First-principles data

| formula | symmetry | functional | result |
|---|---|---|---|
| Hf3ZrO8 | P2/m | DFT (r2SCAN) | cell volume 151.7 Å³; number of atoms in the cell 12 |
| Rb₂NbF₂Br₄ | No. 12 | WC | unit cell volume 522.1 Å³; number of formula units Z 2; volume per atom 29.00 Å³ |
| BaCa₃O₄ | No. 65 | DFT (PBEsol) | unit cell volume 246.5 Å³; number of formula units Z 2; volume per atom 15.41 Å³ |
| Mg₂Ta₂Mo₃Si₂N₁₀ | No. 12 | DFT (r2SCAN) | unit cell volume 1167 Å³; number of atoms in the cell 114 |
| PdTl₂Cl₆ | No. 225 | BLYP | cell volume V 1086 Å³; number of atoms in the cell 36 |
| MgS | No. 186 | DFT (PBEsol) | volume of the conventional unit cell 270.5 Å³; number of atoms in the cell 12 |
| BaPb₃S₂Se₂ | No. 166 | DFT (PBE) | unit cell volume (hexagonal axes) 726.7 Å³; number of formula units Z 3; volume per atom 30.28 Å³ |
| MoSi2-type Ti2Zn | I4/mmm | DFT (r2SCAN) | volume of the unit cell (Z = 2) 96.54 Å³ |
| Nb₂Ru₃Sn₂ | No. 160 | B3LYP+SOC | cell volume V (hexagonal axes, 21 atoms) 376.6 Å³ |
| La₃Mg₄In₄ | No. 71 | DFT (r2SCAN) | cell volume V (Z = 2) 602.8 Å³ |
| NaBH₄ | No. 186 | DFT (r2SCAN) | volume of the unit cell 118.2 Å³; number of formula units Z 2 |
| SrAu₂Ge₂ | No. 129 | PET-OMat-S (machine-learned potential) | volume of the unit cell (10 atoms) 222.5 Å³ |
| β-Li₃Sb | - | DFT (PBEsol) | unit-cell volume (Z = 4) 273.0 Å³; volume per atom 17.07 Å³ |
| Pb₄HgSe₂Te₃ | No. 160 | DFT-LDA | cell volume (hexagonal axes) 867.0 Å³; number of atoms in the cell 30 |
| Cu₅TaO₆ | No. 15 | r²SCAN+U+rVV10 | unit cell volume (Z = 4) 567.8 Å³; volume per atom 11.83 Å³ |
| ilmenite-type MgGeO₃ | - | SevenNet-0 (machine-learned potential) | cell volume (hexagonal axes) 303.1 Å³; number of formula units Z 6; volume per atom 10.10 Å³ |
| Sr₃Bi₂ | No. 164 | DFT-LDA | conventional cell volume 188.2 Å³; number of atoms in the cell 5; volume per atom 37.64 Å³ |
| ZrTc₂Sn | No. 225 | DFT (PBE) | cell volume V (16 atoms) 279.0 Å³ |
| SiSe₂ | No. 152 | DFT (PBEsol) | volume of the unit cell (Z = 3) 222.6 Å³; volume per atom 24.73 Å³ |
| LaNi₂AsN | No. 63 | DFT (r2SCAN) | cell volume V (20 atoms) 291.4 Å³ |
| Al₃BO₆ | No. 4 | DFT (r2SCAN) | unit-cell volume 164.8 Å³; number of atoms in the cell 20 |
| Ba3In2O6 | I4/mmm | DFT (r2SCAN) | cell volume V 382.4 Å³; number of formula units Z 2 |
| BaSr | Pmmn | PET-OMAD-S (machine-learned potential) | unit cell volume 221.1 Å³; number of formula units Z 2; volume per atom 55.28 Å³ |
| La₃PtGa₅ | No. 189 | PET-OMat-S (machine-learned potential) | conventional cell volume (Z = 1) 206.4 Å³ |